orthorhombic C6H2I2N2O in No. 19 by r²SCAN+D3(BJ) => unit cell volume (Z = 4) 836.4 Å³
tetragonal TiAuZn2 in No. 123 by HSE => unit-cell volume (4 atoms) 63.23 Å³, volume per atom 15.81 Å³
PbGe3Se3Te in Cm by r²SCAN => unit cell volume (16 atoms) 419.7 Å³, volume per atom 26.23 Å³
triclinic NaNpO2(AsO4) in No. 2 by r²SCAN => volume of the unit cell 282.6 Å³, number of formula units Z 2
orthorhombic Nb12Pd3In in No. 47 by r²SCAN => cell volume V (16 atoms) 282.4 Å³, volume per atom 17.65 Å³
Zn2Sn2S3Se in Pm by GGA-PBEsol => unit cell volume 168.5 Å³, number of formula units Z 1
monoclinic HfMnO4 in No. 13 by CHGNet 0.3.0 (machine-learned potential) (remark: not the ground state) => volume of the conventional unit cell (Z = 2) 131.4 Å³, volume per atom 10.95 Å³
tetragonal Ga2SbBi in No. 122 by MACE-MPA-0 (machine-learned potential) => conventional cell volume 499.6 Å³, number of formula units Z 4
rhombohedral Cs2CdS2O6 in No. 166 by GGA-PBEsol => cell volume (hexagonal axes) 574.3 Å³, number of formula units Z 3
triclinic Na2AgCaF6 in No. 1 by r²SCAN => unit cell volume 144.8 Å³, number of atoms in the cell 10, volume per atom 14.48 Å³
K3Li3P2 in P3m1 by r²SCAN => unit-cell volume (8 atoms) 208.3 Å³
TaNbAsP in Imm2 by GGA-PBEsol => unit-cell volume 130.3 Å³, number of formula units Z 2
monoclinic Ce4Te3S4 in No. 5 by r²SCAN+rVV10 => unit-cell volume 585.0 Å³, number of formula units Z 2
trigonal HfWN2 in No. 164 by GGA-PBEsol => unit cell volume (4 atoms) 42.88 Å³
monoclinic HfSi4Ge2C7 in No. 8 by GGA-PBEsol => unit-cell volume (28 atoms) 321.5 Å³
anatase-type SnO2 in I41/amd by DFT-LDA => unit-cell volume (Z = 4) 161.6 Å³